NiIr2 (Immm), (101) face | the study of adsorption in HSE06 (starting from r²SCAN's structures) | hybrid-DFT (HSE06) adsorption energy for *N -0.27 eV | hybrid-DFT (HSE06) adsorption energy for *O 0.77 eV | E_ads(N) − E_ads(O) (HSE06) -1.04 eV